With r2SCAN, we obtain for Na5AuAs2 (R-3m) a unit cell volume (hexagonal axes, 24 atoms) of 558.0 Å³. Calculations on Cr3MnGa2 (P4mm) with MACE-MPA-0 (machine-learned potential) yield a unit cell volume (Z = 1) of 77.13 Å³ and a volume per atom of 12.85 Å³. Calculations on La2Mn4Al3GaC2 (I4mm) with r2SCAN yield a unit cell volume of 391.7 Å³ and a number of formula units Z of 2. Calculations on BiLaO2Se (P21/m, No. 11) with r2SCAN+D4 yield a unit cell volume of 210.0 Å³ and a number of atoms in the cell of 10. Calculations on rhombohedral IKO3 with PBEsol yield a unit cell volume (hexagonal axes) of 255.4 Å³ and a number of formula units Z of 3. Calculations on InN6ScW2 (Pm, No. 6) with PET-OMAD-S (machine-learned potential) yield a unit cell volume of 140.4 Å³, a number of atoms in the cell of 10 and a volume per atom of 14.04 Å³. With PET-OMAD-S (machine-learned potential), we obtain for Mo3GeSi5 (Imm2) a unit cell volume (Z = 2) of 243.4 Å³. Calculations on AlCuSn (I4mm, No. 107) with AM05 yield a unit cell volume of 105.3 Å³, a number of atoms in the cell of 6 and a volume per atom of 17.55 Å³. Calculations on Fe2P-type barium chloride with PBE yield a unit cell volume (9 atoms) of 271.5 Å³. With HSE06, we obtain for LaBi3Te6 (C2/m) a unit cell volume (20 atoms) of 774.0 Å³. With LDA, we obtain for SrYZn2 (Fm-3m, No. 225) a unit cell volume (Z = 4) of 372.8 Å³. With r2SCAN+D3(BJ), we obtain for Hf2S2Se4Ti (P-3m1, No. 164) a unit cell volume (Z = 1) of 207.9 Å³ and a volume per atom of 23.10 Å³.